DFT results

Ba5Ga5Al (P-6m2) / PET-OMAD-S (machine-learned potential) / unit cell volume: 327.3 Å³ / number of formula units Z: 1
B19 TiAu / HSE06 (remark: doubtful) / unit-cell volume: 67.70 Å³ / number of formula units Z: 2 / volume per atom: 16.92 Å³
AuMn (Pm-3m) / MS2 (remark: not the ground state) / volume of the unit cell: 32.38 Å³ / number of formula units Z: 1 / volume per atom: 16.19 Å³
PbIBr (P-3m1) / r2SCAN+rVV10 / volume of the unit cell: 231.5 Å³ / number of atoms in the cell: 6
Zr2Te3S3 (Pm) / r2SCAN+rVV10 / volume of the unit cell (8 atoms): 208.6 Å³ / volume per atom: 26.08 Å³
Mg2Ni (C2/m) / SevenNet-l3i5 (machine-learned potential) / unit cell volume (6 atoms): 101.1 Å³ / volume per atom: 16.85 Å³
WPt5 (P-62m) / HSE06 / cell volume (6 atoms): 90.59 Å³
Al2TeSe4 (I4/m) / PBEsol / conventional cell volume (14 atoms): 351.5 Å³ / volume per atom: 25.11 Å³
Sr2CaMgCu4P4 (C2/m) / PBEsol / unit-cell volume (24 atoms): 435.7 Å³
GaCrWO6 (P321) / r2SCAN+U / unit cell volume (Z = 3): 278.1 Å³ / volume per atom: 10.30 Å³
Pd7Li (Fm-3m) / PBEsol / unit cell volume (32 atoms): 455.7 Å³
VTaNbC3 (I4mm) / MACE-MPA-0 (machine-learned potential) / cell volume (Z = 2): 128.3 Å³
CrB2 (P63/mmc) / HSE06 / unit cell volume (Z = 4): 90.94 Å³
W2PtAl5 (P4/mmm) / PBEsol / cell volume (8 atoms): 120.3 Å³
ZnTa2N4 (P41212) / r2SCAN / unit-cell volume (Z = 4): 333.8 Å³
HfW2O8 (P-3m1) / HSE06+D3 / volume of the conventional unit cell (Z = 1): 183.2 Å³ / volume per atom: 16.65 Å³